Q: What does r²SCAN give for Li2KSbSe4 (No. 121)?
A: The ΔEf is -0.97 eV per atom.

Task: estimate the HSE06 result for HgAuKS2 (No. 2).
Answer: calculated widest DOS gap near the Fermi level EF 2.394 eV and calculated E_gap (HOMO-LUMO) 2.394 eV

Q: What does r²SCAN+rVV10 give for SnInAg4CsAs4Se12 (No. 82)?
A: The ΔEf is -0.34 eV per atom.

Q: What does r²SCAN give for ZnAgCuSc (No. 216)?
A: The elastic shear modulus is 22.9 GPa, the tensile modulus is 64.0 GPa, the Poisson's coefficient ν is 0.40, the crystallographic density Dx is 7.32 g/cm³, the B is 104 GPa and the AU is 1.3.

Task: estimate the PBEsol result for AlGa4ScP6 (No. 156).
Answer: effective mass of electrons 1.24 m_e

Q: What does r²SCAN give for Al10Rh2Y (No. 63)?
A: The mean Bader basin volume V_Bader of Y is 15.8 Å^3, the mean Bader basin volume V_Bader of Rh is 34.5 Å^3 and the mean Bader basin volume V_Bader of Al is 12.4 Å^3.

Q: What does HSE06 + spin-orbit coupling give for the In0.1875Al0.5Ga0.3125As–AlGaAs (Al content 81.25%) heterointerface, strained to GaAs (001)?
A: The electron barrier from In0.1875Al0.5Ga0.3125As into Al0.8125Ga0.1875As is -0.060 eV, the hole barrier from In0.1875Al0.5Ga0.3125As into Al0.8125Ga0.1875As is 0.252 eV, the calculated band gap of In0.1875Al0.5Ga0.3125As is 1.775 eV and the calculated band gap of Al0.8125Ga0.1875As is 1.967 eV.

Task: estimate the r²SCAN result for TaYGe (No. 139).
Answer: Y 4d orbital occupancy per atom 2.1, occupied Y 4d band centre relative to EF -1.84 eV, Ta 5d orbital occupancy per atom 4.0, occupied Ta 5d band centre relative to EF -1.92 eV, Ge 4s orbital occupancy per atom 1.3 and occupied Ge 4s band centre relative to EF -8.85 eV